CoNb2O6 [Pbcn] / r²SCAN+U / d_NN(Nb–O): 1.81 angstrom / d_NN(Co–O): 2.07 angstrom
Bi2Cu9Ti12O36 [P-3] / r²SCAN+U / d_NN(Ti–O): 1.88 angstrom / d_NN(Cu–O): 1.95 angstrom / d_NN(Bi–O): 2.37 angstrom
Au3TiTe4 [P-43m] / r²SCAN+rVV10 / d_NN(Au–Te): 2.69 angstrom / d_NN(Ti–Te): 2.75 angstrom
CGeSbY4 [Cmcm] / r²SCAN / d_NN(Y–C): 2.37 angstrom / d_NN(Y–Ge): 3.02 angstrom / d_NN(Y–Sb): 3.06 angstrom
Na2La(CO3)(PO4) [P21/m] / r²SCAN / d_NN(C–O): 1.25 angstrom / d_NN(P–O): 1.53 angstrom / d_NN(Na–O): 2.29 angstrom / d_NN(La–O): 2.40 angstrom
Be2O5Sr3 [P21/c] / r²SCAN / d_NN(Be–O): 1.55 angstrom / d_NN(Sr–O): 2.49 angstrom
Cd2HfIn [P4/mmm] / r²SCAN / minimum Cd–Cd interatomic distance: 3.05 angstrom / d_NN(Hf–In): 3.05 angstrom
CaF8Na2Pu [I-4m2] / r²SCAN / d_NN(Pu–F): 2.26 angstrom / d_NN(Ca–F): 2.35 angstrom / d_NN(Na–F): 2.40 angstrom
Ag6NO11Tl [Fmm2] / r²SCAN / d_NN(N–O): 1.25 angstrom / d_NN(Ag–O): 2.06 angstrom / d_NN(Tl–O): 2.42 angstrom
CuIrTiZn [F-43m] / r²SCAN / d_NN(Ir–Zn): 2.62 angstrom / d_NN(Ti–Cu): 2.62 angstrom / d_NN(Ti–Ir): 2.62 angstrom
Cu4PdU [F-43m] / r²SCAN / minimum Cu–Cu interatomic distance: 2.47 angstrom / d_NN(Pd–Cu): 2.92 angstrom / d_NN(U–Cu): 2.92 angstrom
CeSe4Zr [C2/m] / r²SCAN+rVV10 / d_NN(Zr–Se): 2.68 angstrom / d_NN(Ce–Se): 2.84 angstrom
Np2BrCl8 [C2/m] / r²SCAN+rVV10 / d_NN(Np–Cl): 2.46 angstrom / d_NN(Np–Br): 2.92 angstrom
CaCoLa2Y [P4/mmm] / r²SCAN / d_NN(La–Co): 2.69 angstrom / d_NN(Y–Co): 2.85 angstrom / d_NN(Ca–Y): 3.81 angstrom
AgAuTe2 [Immm] / r²SCAN+rVV10 / d_NN(Au–Te): 2.74 angstrom / d_NN(Ag–Te): 2.87 angstrom
La3Al4Sn2 [C2/m] / r²SCAN / minimum Al–Al interatomic distance: 2.50 angstrom / d_NN(Al–Sn): 2.66 angstrom / d_NN(La–Al): 3.33 angstrom